Computed values

With DFT-r2SCAN, we obtain for the calcium platinum germanide Ca2PtGe2 (P4/mbm) a lightness (L*) of 72, a CIELAB red-green coordinate a* of -3, a b* of -2 and a C*ab of 4.
With DFT-HSE06, we obtain for a pair made of a lanthanum atom occupying a zirconium lattice site and a scandium atom occupying a zirconium lattice site in monoclinic ZrO2 (P21/c) (remark: the host may rearrange around La_Zr–Sc_Zr(0)) an Eb (energy cost of separating the pair) for La_{Zr}^× + Sc_{Zr}^× -> (La_{Zr}-Sc_{Zr})^× of 1.39 eV.
Calculations on the palladium fluoride PdF4 (Fdd2) with GW (G0W0@r²SCAN) yield a calculated direct band gap of 3.35 eV, a VBM quasiparticle weight Z of 0.65, a QP renormalization factor Z_CBM of 0.69, a calculated band gap including spin-orbit coupling of 3.35 eV and a calculated lowest direct bandgap including spin-orbit interaction of 3.35 eV.
With DFT-r2SCAN, we obtain for Mg3LaRh8 intermetallic (Cm) a mean density of states in a window of roughly ±0.4 eV centred on EF of 0.842 states/eV per atom.
Calculations on the strontium ytterbium sulfide Sr2YbS3 (P-3m1) with r²SCAN+rVV10 yield an electric field gradient Vzz at Sr of -1.13 ×10²¹ V/m², an EFG asymmetry parameter η at the Sr site of 0.00, a size of the Sr NMR quadrupolar coupling CQ of 8.32 MHz and a highest NQR transition frequency for Sr of 1.39 MHz.
Calculations on Sc4Ni3Ga (R-3m) with DFT-r2SCAN yield a calculated energy band gap of 0.00 eV.
Calculations on a vanadium atom occupying a magnesium lattice site in strontium magnesium titanium nitride SrMg3TiN4 (I41/a) (site 16f at 0.02 0.41 0.06) with r²SCAN with HSE06 band edges yield a trap level Et − Ev (3+/2+) of 1.71 eV, a trap depth Ec − Et (3+/2+) of 1.88 eV, a trap level Et − Ev (2+/1+) of 2.02 eV, a trap depth Ec − Et (2+/1+) of 1.58 eV, a trap level Et − Ev (1+/0) of 2.95 eV and a trap depth Ec − Et (1+/0) of 0.65 eV.
Calculations on RbCuPu2S4 (Cmcm) with DFT-r2SCAN yield an electron effective mass m* of 3.80 m₀.
Calculations on the (10-11) surface plane of lutetium fluoride LuF3 (P-3c1) with DFT-r2SCAN yield a specific surface energy of 0.77 J/m2.
With r²SCAN+rVV10, we obtain for C4H4CoN2O6V2 (C2/c) a shear modulus of elasticity of 28.4 GPa, a Young's modulus of 72.6 GPa, a Poisson coefficient of 0.28, a calculated density of 2.77 g/cm³, a bulk modulus of 50.2 GPa and an elastic anisotropy (universal index) of 0.67.
Calculations on the tantalum vanadium indium carbide TaV2InC2 (P63/mmc) with DFT-r2SCAN yield an E_form of -0.54 eV/atom.
Calculations on GeTiO3 (P4mm) (at 16 GPa) with DFT-PBEsol yield a mh* (harmonic average over directions) of 0.497 m₀.